DFT results

Compound	Space group	Method	Density of states within about 0.4 eV of the Fermi energy [states/eV per atom]
MgZr2In	P4/mmm	HSE06	0.666